compound, space group, functional, result
rubidium palladium selenide Rb2Pd3Se4, "Fddd, no. 70", r²SCAN+rVV10 and r²SCAN, Froehlich coupling parameter of the electron polaron 1.29; polaron binding energy for electrons 15 meV; hole polaron coupling constant (Froehlich alpha) 1.85; hole-polaron binding energy Eb 22 meV
magnesium rhodium palladium germanide Mg4RhPdGe2, "P-6m2, no. 187", r2SCAN, hyperbolic window width 0.30 eV; mean imaginary dielectric constant ε₂ due to interband transitions at wavelengths of 800 to 2500 nm 18
"GdGaO3(100) (Pnma) on a GeSe(001) (Pnma) substrate, lattice match 2", -, r²SCAN+rVV10, work of interfacial separation 0.751 J/m2; shortest distance across the interface 1.86 angstrom; interface dipole Δ -0.387 eV
Ba2GeS4, Pnma, HSE06, "calculated smallest direct band-gap energy Eg,dir 3.38 eV"